Computed values

Within GGA-PBEsol, In7AlN4P4 (space group P3m1) is found to have a unit cell volume (16 atoms) of 310.0 Å³.
Cu3Au-type Pt3Zn was studied in PET-OMAD-S (machine-learned potential), where its volume of the conventional unit cell equals 58.08 Å³ and its number of atoms in the cell equals 4.